r2SCAN predicts that cubic NaDyPd6O8 (space group Pm-3, cubic) has a solar absorptance at zero transmittance of 62 %, a luminous transmittance of a 10 nm thick film of 47 % and an average interband ε₂ between 800 and 2500 nm of 9.9.
r2SCAN gives Ca5Sn2 (space group Cccm) a solar absorptance at zero transmittance of 52 %, a luminous transmittance of a 10 nm thick film of 23 %, a hyperbolic window width of 0.00 eV and an average interband ε₂ between 800 and 2500 nm of 11.
r2SCAN gives TaAs (space group I41md) a solar absorptance at zero transmittance of 51 %, a luminous transmittance of a 10 nm thick film of 24 %, a hyperbolic window width of 0.00 eV and an average interband ε₂ between 800 and 2500 nm of 27.
r2SCAN gives trigonal dichromium carbide (space group P-31m, trigonal) a solar absorptance at zero transmittance of 42 %, a luminous transmittance of a 10 nm thick film of 16 % and an average interband ε₂ between 800 and 2500 nm of 38.
r2SCAN+U predicts that EuMn2O3 (space group P-3m1) has a solar absorptance at zero transmittance of 82 %, a luminous transmittance of a 10 nm thick film of 84 %, a hyperbolic window width of 0.00 eV and an average interband ε₂ between 800 and 2500 nm of 4.1.
r2SCAN predicts that orthorhombic Zr2Rh5Sb (space group Pbam, orthorhombic) has a solar absorptance at zero transmittance of 44 %, a luminous transmittance of a 10 nm thick film of 15 %, a hyperbolic window width of 0.00 eV and an average interband ε₂ between 800 and 2500 nm of 35.
r2SCAN predicts that monoclinic Li2CeFeH8 (space group P2/m, monoclinic) has a solar absorptance at zero transmittance of 82 %, a luminous transmittance of a 10 nm thick film of 81 %, a hyperbolic window width of 0.00 eV and an average interband ε₂ between 800 and 2500 nm of 0.81.
r2SCAN gives tetragonal Ti2WFe5B2 (space group P4/mbm, tetragonal) a solar absorptance at zero transmittance of 41 %, a luminous transmittance of a 10 nm thick film of 9 %, a hyperbolic window width of 0.00 eV and an average interband ε₂ between 800 and 2500 nm of 21.